Sc$_{3}$Ni$_{8}$Si$_{4}$ [Fm-3m, no. 225] by DFT (r2SCAN) → magnetic moment 0.00 μ_B/atom
Hg$_{3}$In$_{2}$S$_{6}$ [R3, no. 146] by r2SCAN+rVV10 → heat of formation -0.44 eV/atom